Compound  Space group  Method  Result
VSiO₃  Cmcm, #63  r2SCAN+U  unit cell volume 193.0 Å³; number of formula units Z 4; volume per atom 9.650 Å³
B20 RuGe  -  MS2  unit cell volume 112.3 Å³; number of atoms in the cell 8; volume per atom 14.03 Å³